Calculated properties

LDA predicts that tetragonal LaTi$_2$Ga$_4$ [I4/mmm, No. 139] has a cell volume of 245.0 Å³ and a number of atoms in the cell of 14.
r²SCAN gives CsRbTaSbO6 [C2/m] a cell volume of 684.8 Å³, a number of formula units Z of 4 and a volume per atom of 17.12 Å³.
rMS-RPBEl predicts that orthorhombic SnAl$_2$GeP$_4$ [Fmm2, No. 42] has a cell volume of 687.5 Å³, a number of formula units Z of 4 and a volume per atom of 21.49 Å³.
HSE06+D3 gives chalcopyrite ZnSiAs$_2$ [I$\bar{4}$2d, No. 122] a cell volume of 332.8 Å³ and a number of formula units Z of 4.